DFT results

r2SCAN meta-GGA predicts that W3Ta8Mo (Immm) has a unit cell volume of 411.9 Å³ and a number of formula units Z of 2.
HSE06 hybrid DFT predicts that Cu2ZnGeSe4 (I-4) has a unit cell volume of 354.3 Å³ and a number of atoms in the cell of 16.
HSE06 hybrid DFT gives PtCu5 (P2/m) a unit cell volume (6 atoms) of 75.26 Å³.
DFT (PBEsol) predicts that Ru3Co2Ni (P-3m1) has a unit cell volume of 71.93 Å³, a number of formula units Z of 1 and a volume per atom of 11.99 Å³.
r2SCAN+D3(BJ) predicts that Zr2V2CN (P2/m) has a unit cell volume (Z = 1) of 80.47 Å³.
DFT (PBEsol) predicts that alpha-ThSi2-type strontium disilicide has a unit cell volume (Z = 4) of 264.1 Å³ and a volume per atom of 22.01 Å³.
DFT (PBEsol) predicts that TiNbMoAl5 (P4/mmm) has a unit cell volume of 124.8 Å³, a number of formula units Z of 1 and a volume per atom of 15.60 Å³.
PET-MAD-S 1.6 (machine-learned potential) gives Rb2PbClF6 (Fm-3m) a unit cell volume of 870.8 Å³ and a number of atoms in the cell of 40.
DFT (PBE) gives Na2In3SnPb2 (Pmmm) a unit cell volume of 222.6 Å³ and a number of formula units Z of 1.
r2SCAN meta-GGA gives TiIn2Ge (P4/nmm) a unit cell volume (Z = 2) of 176.5 Å³.
DFT (PBEsol) gives VZn2Al (P4/mmm) a unit cell volume of 54.03 Å³ and a number of formula units Z of 1.
r2SCAN+rVV10 gives MgZr2SnO6 (Ibca) a unit cell volume of 1078 Å³, a number of atoms in the cell of 80 and a volume per atom of 13.47 Å³.
PET-OMat-S (machine-learned potential) gives CoMnP2 (Pmn2_1) a unit cell volume of 92.33 Å³, a number of formula units Z of 2 and a volume per atom of 11.54 Å³.
DFT (PBE) gives WCoNi2Si8 (P4mm) a unit cell volume of 165.9 Å³ and a number of formula units Z of 1.
r2SCAN meta-GGA predicts that CrCu4In (F-43m) has a unit cell volume (Z = 4) of 329.7 Å³.
r2SCAN meta-GGA predicts that AgCd2GaO4 (P-3m1) has a unit cell volume of 112.4 Å³ and a number of formula units Z of 1.
SevenNet-0 (machine-learned potential) gives Mg3Zn3Se5Te (P3m1) a unit cell volume of 315.8 Å³ and a number of atoms in the cell of 12.
DFT (PBE) gives TaHfC (P3m1) a unit cell volume (Z = 1) of 45.31 Å³ and a volume per atom of 15.10 Å³.
DFT (PBE) predicts that CuAlSSe (Cc) has a unit cell volume of 327.9 Å³ and a number of atoms in the cell of 16.
r2SCAN+rVV10 predicts that Cu16Cd8Sn7MoTe24Se8 (Cm) has a unit cell volume (128 atoms) of 3594 Å³ and a volume per atom of 28.08 Å³.
DFT (PBE) gives GeTiN2 (R-3m) a unit cell volume (hexagonal axes, 12 atoms) of 133.3 Å³.
r2SCAN+rVV10 gives potassium tetrachlorostannate(II) (K2SnCl4) (Cc) a unit cell volume of 786.8 Å³ and a number of formula units Z of 4.
DFT (PBEsol) predicts that Sc2SiGeO7 (P2_1) has a unit cell volume of 260.4 Å³ and a number of formula units Z of 2.
RPBE predicts that Co2Pd2GeSi3 (Pm) has a unit cell volume of 112.1 Å³ and a number of formula units Z of 1.
vdW-DF3-opt1 gives ordered Sn0.25Ge0.75 (Imm2) a unit cell volume (16 atoms) of 405.4 Å³ and a volume per atom of 25.34 Å³.
HSEsol gives Co5PtNi2 (I4/mmm) (remark: doubtful: the run may have ended in a false, metastable or unconverged electronic or spin state) a unit cell volume (Z = 2) of 182.8 Å³.
MS-B86bl gives ZrV3P2 (I4mm) a unit cell volume (12 atoms) of 170.7 Å³.
DFT (PBEsol) predicts that Hf2TiZrO8 (I-4) has a unit cell volume of 257.8 Å³ and a number of atoms in the cell of 24.
DFT (PBEsol) gives HfAu2 (I4/mmm) a unit cell volume (Z = 2) of 107.2 Å³.
DFT-LDA gives Ca2CdO3 (Immm) a unit cell volume (Z = 2) of 155.8 Å³ and a volume per atom of 12.99 Å³.
r2SCAN+U predicts that Ruddlesden-Popper Nd4Ni3O10 (P2_1/c) has a unit cell volume (Z = 2) of 405.3 Å³.
DFT (PBE) predicts that B2PSb (P3m1) has a unit cell volume (4 atoms) of 59.89 Å³.